Hf₂N₂Po (space group P2₁/m) by DFT-r2SCAN (remark: another defect is cheaper) → formation energy of the most stable exchange antisite pair 10.20 eV
a-Hf–Si–N–O (18.2 at.% Hf, 18.2 at.% Si, 18.2 at.% N and 45.5 at.% O), Al replacing Si, averaged over sites by DFT-HSE06 (remark: this method missed its lab check in oxides; a learned potential made the glass; only 1 of 6 sites gave a value) → 0 → -1 charge transition level above the valence band top, atoms fixed in the relaxed structure of charge state 0 2.15 eV, E_CBM − ε_vert(0→-1) 2.12 eV
tetragonal rutile tin dioxide by r²SCAN+rVV10 → G-modulus 98 GPa, Young's modulus 256 GPa [experimental value: shear modulus = 101.7 GPa, Young's modulus = 263 GPa (298 K)]
Y₃Al₂Ge₄ (space group P1̄) by DFT-r2SCAN → nearest-neighbour Al–Ge distance 2.49 Å, nearest-neighbour Y–Ge distance 2.94 Å
Ba8Pt3S (space group R-3m) by HSEsol → bulk modulus K 16 GPa
NaPr(SeO₄)₂ (space group P1̄), Na self-interstitial, in equilibrium with the host's decomposition products by r²SCAN with HSE06 band edges (remark: further charges may be stable) → formation energy with the Fermi level at midgap 0.64 eV
Li4BaAs2 (space group R-3m) by DFT-PBEsol → frequency of the lowest Γ-point optical mode (negative values denote imaginary frequencies) 77.25 cm⁻¹
NbWSi₂C₄ (space group P3m1), (112̄0)-oriented surface, thickness t = 4.7 Å by DFT-HSE06 (remark: doubtful: it includes the strain energy of another functional's geometry) → specific surface energy 2.05 J m-2
Fm-3m BaF2(110) on Pa-3 MgSe2(100) by r²SCAN+rVV10 → interfacial work of separation 0.612 J m-2, shortest interatomic distance across the interface 1.91 Å, interface dipole Δ -1.50 eV
Ba₃GeO(010) with a ScGe₂(010) overlayer by r²SCAN+rVV10 → shortest interatomic distance across the interface 1.83 Å, interface dipole Δ 3.10 eV
Sc4NiCu2Ag (space group R-3m) by DFT-r2SCAN → 450 nm reflectance 35 %, 550 nm reflectance 36 %, 633 nm reflectance 44 %, 650 nm reflectance 46 %
PaPt₂Al (space group P6₃/mmc) by DFT-r2SCAN → total DOS at the Fermi energy calculated with SOC 0.67 per eV per atom
Pd₂NiAu₃Sn₆ (space group C2/m), (110)-oriented surface, thickness t = 8.1 Å by DFT-HSE06 → vacuum work function 4.41 eV
CaWO4 (space group I41/a), interstitial O, in the growth that favours it most by r²SCAN with HSE06 band edges (remark: further charges may be stable) → defect formation energy at the valence band maximum (q = +1) 1.62 eV, defect formation energy at the valence band maximum (q = 0) 2.74 eV, defect formation energy at the valence band maximum (q = -1) 5.48 eV, defect formation energy at the valence band maximum (q = -2) 8.67 eV
CrMnGaC (space group R3m) by DFT-r2SCAN → plasma energy 1.36 eV, root-mean-square Fermi velocity 1.64 ×10⁵ m/s, resistivity–mean free path product (ρλ) 50.0 ×10⁻¹⁶ Ω m², lowest plasma frequency ωp 0.40 eV, ħω_p (max) 1.64 eV, best-axis ρλ 34.5 ×10⁻¹⁶ Ω m²
BaRh₂Sb₂ (space group P4/nmm) by DFT-r2SCAN → zz component of the Ba electric-field-gradient tensor in its principal axis system 1.17 ×10²¹ V/m², Ba quadrupolar asymmetry parameter ηQ 0.00, Ba quadrupolar coupling constant CQ (absolute value) 6.68 MHz, highest NQR transition frequency for Ba 3.34 MHz
BaO (space group P63/mmc) by DFT-r2SCAN → C11 116 GPa, C12 56.5 GPa, C13 46.9 GPa, C33 142 GPa, C44 27.0 GPa
K₂BaS₁₂O₁₂ (space group P2/c) by DFT-r2SCAN → bulk modulus K 15 GPa
magnesium hafnate (space group R3̄), absolute temperature 600 K by DFT-r2SCAN → phonon frequency at which cumulative κ_lat reaches 50% of the total 59 cm⁻¹, phonon frequency at which cumulative κ_lat reaches 90% of the total 196 cm⁻¹
Ti₂V₃Al₃ (space group Pmmm) by DFT-r2SCAN → logarithmic derivative of the magnetic moment with respect to volume 9.64, bulk modulus 115 GPa
ordered In₀.₂₅Ga₀.₇₅N (space group Cm), Ga self-interstitial, in equilibrium with the host's decomposition products by r²SCAN with HSE06 band edges (remark: further charges may be stable) → defect formation energy at the valence band maximum (q = +3) 1.35 eV, defect formation energy at the valence band maximum (q = +2) 3.37 eV, defect formation energy at the valence band maximum (q = +1) 5.43 eV, defect formation energy at the valence band maximum (q = 0) 7.59 eV
YbTl₃, (111) film, thickness ≈ 8 Å, In substituted for the outermost Tl by DFT-PBEsol → mean nearest-neighbour distance 3.280 Å, geometric thickness (center to center of the outermost atoms) 5.412 Å, distance from a substituted site to the nearest host atom in the film 3.309 Å
Ca₄PbS₅ (space group C2/m) by DFT-r2SCAN → distance to the convex hull 14 meV/atom, cohesive energy 4.68 eV atom⁻¹, mass density 3.67 g/cc, E_form (SOC) -2.061 eV atom⁻¹
Co₂In₉ (space group P2₁/c) by DFT-r2SCAN → nearest-neighbour Co–In distance 2.60 Å